DFT results

compound & space group & case & method & theoretical band gap E$_g$ [eV] & observed \\
\hline
Ba$_5$Bi$_2$O$_2$ & #12 & - & HSE06 & 1.44 & - \\
As$_6$Ga$_5$In$_2$Sb & #160 & - & HSE06 & 0.32 & - \\
AlCoCu & #189 & - & PBEsol & 0.00 & - \\
B$_2$CoMn & #31 & - & r2SCAN & 0.00 & - \\
Fe$_3$GaGeTe$_3$ & #164 & - & r2SCAN & 0.00 & - \\
Zr3MoCo2Cu2 & P4mm & on the lattice of Ti3MoCo2Cu2 & PBEsol+SOC & 0.00 & - \\
Cu$_4$MgSn & #216 & under biaxial strain of +2% in the (001) plane, other dimensions fixed & HSE06 & 0.00 & - \\
AgF$_{11}$FeZr$_2$ & #12 & - & HSE06 & 3.89 & - \\
IrLaO$_6$Sc & #163 & - & HSE06 & 2.01 & - \\
Tl2CuAsO4 & P21 & - & HSE06 & 2.88 & - \\
CuMg$_2$ & #70 & - & BEEF-vdW & 0.00 & band gap = 0 eV (metallic, no gap) \\
Ni$_3$P$_4$Y$_2$ & #115 & - & HSE06 & 0.00 & - \\